DFT results

crystal	symmetry	system	method	remark	out-of-plane strain ε_⊥ for the (001) orientation [%]
SnSi5	I-4m2, No. 119	+1.5% (001) biaxial strain	r2SCAN	-	-1.148
Cd2STe	P-4m2, No. 115	-0.75% (001) biaxial strain	PBEsol	-	1.074
gamma-TiAl	P4/mmm	+1.5% biaxial strain in the (001) plane	PBEsol	-	-1.742
B2NAs	P-4m2	+2% biaxial strain in the (001) plane	r2SCAN	-	-0.914
NaMgAs	P4/nmm	+2% biaxial strain in the (001) plane	PBEsol	-	-1.258
Fe2Pt3Pd3	P4mm, No. 99	-2.25% (001) biaxial strain	PBE	-	2.814
HfCoNiSi2	I-4m2	+1.2% biaxial strain in the (001) plane	PBEsol	-	-1.198
sphalerite (ZnS)	-	+0.8% (001) biaxial strain	PBEsol	doubtful	-0.994
chalcopyrite-type NaPN2	-	+4.5% (001) biaxial strain	PBEsol	-	-4.951
layered perovskite Sr2TiO4	-	-1% (001) biaxial strain	PBEsol	-	0.682
MgZnO2	P4/mmm	-1.2% biaxial strain in the (001) plane	PBEsol	-	1.090
InAl2NAs2	I-4m2	-1% biaxial strain in the (001) plane	r2SCAN	-	1.275
TaGa3	I4/mmm, No. 139	+2.4% (001) biaxial strain	PBEsol	-	-1.221
GaBAs2	P-4m2, No. 115	-2.4% (001) biaxial strain	r2SCAN	-	1.468
B2AsSb	P-4m2, No. 115	-2.25% (001) biaxial strain	PBEsol	-	1.290